Calculated properties

[r²SCAN] CoNiAsO6 (P-31c): magnetic moment per atom = 0.44 μB per atom
[HSE] MoNb15O40F(10-1) slab (C2), top layer O, then Nb (out of NbO), O, O (out of NbO), Nb (out of NbO), O, O (out of NbO), O, Nb (out of NbO), O, O (out of NbO), O and Nb, from the bulk band edges: E_vac − E_CBM = 4.00 eV
[r2SCAN+rVV10] Pu3ScRb4Se8 (R-3m): energy above the ground-state hull = 5 meV per atom, cohesive energy (E_coh) = 4.34 eV/atom, crystallographic density Dx = 5.94 g/cc, SOC-corrected formation energy = -1.813 eV/atom
[r²SCAN] Ga4CuIrSc2 (Amm2): elastic modulus c11 = 169 GPa, elastic modulus c12 = 114 GPa, elastic modulus c13 = 73.2 GPa, elastic modulus c22 = 208 GPa, elastic modulus c23 = 73.8 GPa, elastic modulus c33 = 215 GPa